{"formula": "CaCu2Te2", "sg": "P-3m1, no. 164", "xc": "SevenNet-0 (machine-learned potential)", "E_f [eV/atom]": -0.6}
{"formula": "Sc2Ni2Sn", "sg": "P4/mbm, no. 127", "xc": "DFT-r2SCAN", "E_f [eV/atom]": -0.6}